MgIn2SnO6 (P-3m1) was studied in r2SCAN+D3(BJ), where its conventional cell volume equals 127.0 Å³, its number of formula units Z equals 1 and its volume per atom equals 12.70 Å³.

gamma′-tetrairon nitride (Pm3̄m) was studied in RPBE, where its conventional cell volume equals 56.00 Å³ and its number of formula units Z equals 1.

Within r2SCAN, ZB indium phosphide is found to have a conventional cell volume of 205.8 Å³ and a number of atoms in the cell of 8.

Within LDA, Bi₂S₂Se (Immm) is found to have a conventional cell volume of 296.0 Å³, a number of atoms in the cell of 10 and a volume per atom of 29.60 Å³.

Ga₂MgGeN₄ (I4̄) was studied in PET-MAD-S 1.6 (machine-learned potential), where its conventional cell volume (Z = 2) equals 184.4 Å³ and its volume per atom equals 11.52 Å³.

Within PET-OMat-S (machine-learned potential), NbMnO₄ (Cmmm) (remark: not the ground state) is found to have a conventional cell volume (Z = 2) of 143.8 Å³.

Within PBEsol, UAg₂O₄ (Cmmm) is found to have a conventional cell volume of 224.5 Å³ and a number of atoms in the cell of 14.

Within r2SCAN, Nb2WAu2 (I4/mmm) is found to have a conventional cell volume of 171.7 Å³ and a number of atoms in the cell of 10.

Within PBEsol, RePbF₆ (R3̄) is found to have a conventional cell volume (hexagonal axes, 24 atoms) of 414.3 Å³.

rock salt germanium monosulfide (Fm3̄m) was studied in LDA, where its conventional cell volume (8 atoms) equals 149.1 Å³ and its volume per atom equals 18.63 Å³.

Within r2SCAN, Sn₂LaBaN₃ (C2/m) is found to have a conventional cell volume of 620.8 Å³, a number of formula units Z of 4 and a volume per atom of 22.17 Å³.

Within r2SCAN, Hg₃BeTe₃S (R3m) is found to have a conventional cell volume (hexagonal axes) of 705.7 Å³, a number of atoms in the cell of 24 and a volume per atom of 29.40 Å³.

Hf2ZrSiO8 (I-42m) was studied in PET-OMat-S (machine-learned potential), where its conventional cell volume equals 259.3 Å³ and its number of formula units Z equals 2.

Within GFN1-xTB (tight binding), germanium carbide (Pnnm) is found to have a conventional cell volume (8 atoms) of 102.0 Å³.

Pt₃IrGeSi₃ (Pm) was studied in PBEsol, where its conventional cell volume (8 atoms) equals 119.7 Å³.

dinickel germanide (P6₃/mmc) was studied in PET-OMat-S (machine-learned potential), where its conventional cell volume (6 atoms) equals 71.08 Å³ and its volume per atom equals 11.85 Å³.

Ga₃ZnCo₄ (P4/mmm) was studied in PBEsol, where its conventional cell volume equals 91.19 Å³, its number of formula units Z equals 1 and its volume per atom equals 11.40 Å³.

Sr2NbO4 (I4/mmm) was studied in HISS, where its conventional cell volume (Z = 2) equals 201.2 Å³.

Within PET-OMAD-S (machine-learned potential), ScPt5Ga2 (I4/mmm) is found to have a conventional cell volume (Z = 2) of 240.0 Å³ and a volume per atom of 15.00 Å³.

Within vdW-DF-cx, ferruccite (sodium tetrafluoroborate) (Cmcm) is found to have a conventional cell volume (24 atoms) of 300.2 Å³ and a volume per atom of 12.51 Å³.

Within r2SCAN, CdNa₂Ge₂S₆ (Cc) is found to have a conventional cell volume (Z = 4) of 1071 Å³.

Ge2SbAlTe5 (P3m1) was studied in LDA, where its conventional cell volume (9 atoms) equals 244.1 Å³.

Within r2SCAN, Tl₂Sm (Cmmm) is found to have a conventional cell volume of 331.1 Å³, a number of formula units Z of 4 and a volume per atom of 27.59 Å³.

Within WC, ZnNaRb₂F₆ (Fm3̄m) is found to have a conventional cell volume (Z = 4) of 603.0 Å³.

CuFe₄Ti₅ (P4/mmm) was studied in r2SCAN, where its conventional cell volume (Z = 1) equals 133.2 Å³.

β-W-type InNb₃ was studied in MS0, where its conventional cell volume (8 atoms) equals 147.8 Å³ and its volume per atom equals 18.47 Å³.

Within r2SCAN+rVV10, ErNaCl₄ (P2/c) is found to have a conventional cell volume of 312.7 Å³ and a number of formula units Z of 2.

V₂TiS₇ (P2₁/m) was studied in r2SCAN+rVV10, where its conventional cell volume (20 atoms) equals 384.4 Å³ and its volume per atom equals 19.22 Å³.

Within PET-MAD-S 1.6 (machine-learned potential), Al₂GaIn₃P₂As₄ (P1) is found to have a conventional cell volume of 295.2 Å³ and a number of formula units Z of 1.

V₂MgB₆ (P6/mmm) was studied in r2SCAN, where its conventional cell volume equals 73.52 Å³ and its number of formula units Z equals 1.

Within PBE+D3(BJ), InAlP2 (P-4m2) is found to have a conventional cell volume (4 atoms) of 90.94 Å³.

AlNb₂C MAX phase (P6₃/mmc) was studied in r2SCAN, where its conventional cell volume equals 116.3 Å³ and its number of atoms in the cell equals 8.